DFT results

With vdW-DF-cx, we obtain for CuC2N2S2 (space group P-1) a unit cell volume of 116.7 Å³ and a number of formula units Z of 1.
Calculations on Pd2Al (space group I4/mmm) with r2SCAN+rVV10 yield a cell volume V (6 atoms) of 85.14 Å³.
Calculations on bcc barium metal with CHGNet 0.3.0 (machine-learned potential) yield a cell volume of 127.5 Å³ and a number of atoms in the cell of 2.
With r2SCAN+rVV10, we obtain for RbSc4B6O2 (space group R-3m) a volume of the conventional unit cell (hexagonal axes, 39 atoms) of 441.9 Å³ and a volume per atom of 11.33 Å³.
With DFT-PBEsol, we obtain for Cs2AgPbF6 (space group Fm-3m) a volume of the unit cell (Z = 4) of 773.0 Å³.
Calculations on TiFe2C (space group Fm-3m) with DFT-r2SCAN yield a cell volume V of 152.8 Å³ and a number of atoms in the cell of 16.
With DFT-r2SCAN, we obtain for LaYGa2 (space group Fm-3m) a unit cell volume (16 atoms) of 396.5 Å³ and a volume per atom of 24.78 Å³.
Calculations on ScZrAl (space group P4/nmm) with DFT-HSE06 yield a unit-cell volume (6 atoms) of 126.1 Å³.